crystal  space group  method  remark  result
BeAs2  C2/c, #15  DFT (r2SCAN)  -  stiffness coefficient c11 138 GPa; stiffness coefficient c12 44.8 GPa; stiffness coefficient c13 48.2 GPa; stiffness coefficient c22 138 GPa; stiffness coefficient c23 48.3 GPa; stiffness coefficient c33 133 GPa
C16H18CuN4O12  P-1  r2SCAN+rVV10  -  stiffness coefficient c24 -0.5 GPa; stiffness coefficient c25 -2.4 GPa; stiffness coefficient c26 -2.2 GPa; stiffness coefficient c34 -3.3 GPa; stiffness coefficient c35 36.6 GPa; stiffness coefficient c36 -5.6 GPa
SrLaAuSe3  Cmcm  r2SCAN+rVV10  -  stiffness coefficient c44 1.4 GPa; stiffness coefficient c55 25.7 GPa; stiffness coefficient c66 32.6 GPa
PtCu  P-6m2  DFT (r2SCAN)  -  stiffness coefficient c11 365 GPa; stiffness coefficient c12 159 GPa; stiffness coefficient c13 142 GPa; stiffness coefficient c33 335 GPa; stiffness coefficient c44 49.8 GPa
ZnPd3B  Cc, #9  DFT (r2SCAN)  -  stiffness coefficient c44 34.2 GPa; stiffness coefficient c55 36.3 GPa; stiffness coefficient c66 65.1 GPa; stiffness coefficient c15 44.7 GPa; stiffness coefficient c25 10.4 GPa; stiffness coefficient c35 -3.8 GPa
GaNa5Ge2  P2_1/m, #11  DFT (r2SCAN)  -  stiffness coefficient c46 -1.0 GPa
Zn5Au2Ag  I4/mmm, #139  DFT (r2SCAN)  elastically unstable  stiffness coefficient c11 152 GPa; stiffness coefficient c12 66.4 GPa; stiffness coefficient c13 113 GPa; stiffness coefficient c33 149 GPa; stiffness coefficient c44 49.4 GPa; stiffness coefficient c66 -2.6 GPa
RhNiZrHf  F-43m, #216  DFT (r2SCAN)  -  stiffness coefficient c11 204 GPa; stiffness coefficient c12 146 GPa; stiffness coefficient c44 43.0 GPa
CuPt2Ca8  Cm, #8  DFT (r2SCAN)  -  stiffness coefficient c11 55.5 GPa; stiffness coefficient c12 19.6 GPa; stiffness coefficient c13 18.5 GPa; stiffness coefficient c22 56.2 GPa; stiffness coefficient c23 20.5 GPa; stiffness coefficient c33 40.0 GPa
CuIrSr6  C2/m, #12  r2SCAN+rVV10  -  stiffness coefficient c46 0.2 GPa
MnCa4F10  R-3m, #166  r2SCAN+U  -  stiffness coefficient c11 144 GPa; stiffness coefficient c12 63.5 GPa; stiffness coefficient c13 71.8 GPa; stiffness coefficient c33 140 GPa; stiffness coefficient c44 53.7 GPa; stiffness coefficient c14 15.4 GPa
C20H28N2O4  P-1, #2  r2SCAN+rVV10  -  stiffness coefficient c11 29.1 GPa; stiffness coefficient c12 19.5 GPa; stiffness coefficient c13 16.3 GPa; stiffness coefficient c22 31.3 GPa; stiffness coefficient c23 13.5 GPa; stiffness coefficient c33 22.7 GPa
AlZn5  Amm2, #38  DFT (r2SCAN)  -  stiffness coefficient c11 63.1 GPa; stiffness coefficient c12 64.3 GPa; stiffness coefficient c13 59.3 GPa; stiffness coefficient c22 151 GPa; stiffness coefficient c23 73.2 GPa; stiffness coefficient c33 169 GPa
Fe3GaSi2  P6/mmm  DFT (r2SCAN)  -  stiffness coefficient c11 310 GPa; stiffness coefficient c12 84.9 GPa; stiffness coefficient c13 66.5 GPa; stiffness coefficient c33 300 GPa; stiffness coefficient c44 76.0 GPa
Bi2MnSe4  C2/m  r2SCAN+rVV10  -  stiffness coefficient c44 5.1 GPa; stiffness coefficient c55 22.7 GPa; stiffness coefficient c66 34.4 GPa; stiffness coefficient c15 -2.7 GPa; stiffness coefficient c25 1.1 GPa; stiffness coefficient c35 -0.2 GPa
CrFeSr2O6  P1, #1  r2SCAN+U  -  stiffness coefficient c11 279 GPa; stiffness coefficient c12 91.7 GPa; stiffness coefficient c13 111 GPa; stiffness coefficient c22 290 GPa; stiffness coefficient c23 107 GPa; stiffness coefficient c33 178 GPa